Simulation summary

| crystal | symmetry | case | method | remark | result |
|---|---|---|---|---|---|
| hexagonal scandium aluminum nitride (Sc2AlN3) | P63/mmc | - | r2SCAN | - | formation enthalpy -1.76 eV atom⁻¹ |
| hexagonal WS2 (tungsten(IV) sulfide) | P-6m2 | V_S center, at (x, y, z) = (0, 0, 0.4), Wyckoff 2g | r²SCAN+rVV10 with HSE06 band edges | further charges may be stable | acceptor ionization energy (0/−) 1.32 eV; (0/−) acceptor level below the conduction band 0.36 eV |